DFT results

compound	symmetry	theory	share of the positive part of the expansion at 300 K that modes with a negative Grüneisen parameter cancel, by HSE06 [%]
YbBr2	Pnnm	first-order quasi-harmonic phonons in HSE06 (with r²SCAN's k-mesh correction)	8